With HSE06+D3, we obtain for orthorhombic calcium zirconium sulfide [Pnma, orthorhombic] a volume of 21 Å³ per atom.
Calculations on trigonal MgCd4Ge2Te4Se3 [P3m1, trigonal] with DFT-r2SCAN yield a volume of 30 Å³ per atom.